Computed values

We ran r²SCAN on rhombohedral As2 La1 Rh1 (R-3m, #166) and found that its field gradient Vzz (La) is 5.08 ×10²¹ V/m², its field gradient's asymmetry (La) is 0.00, its quadrupole coupling size (La) is 25.3 MHz, its highest NQR line (La) is 5.42 MHz, its field gradient Vzz (Rh) is -1.35 ×10²¹ V/m² and its field gradient's asymmetry (Rh) is 0.00.

We ran r2SCAN+rVV10 on Cs2Ac2HfSe6 (C2/m) and found that its electrons per atom (filled shells, Cs 5p) is 6.0, its band centre from the valence band top (filled shells, Cs 5p) is -7.93 eV, its electrons per atom (filled shells, Ac 6d) is 1.8, its electrons per atom (filled shells, Ac 5f) is 0.5, its band centre from the valence band top (filled shells, Ac 5f) is -2.22 eV and its electrons per atom (filled shells, Hf 5d) is 2.5.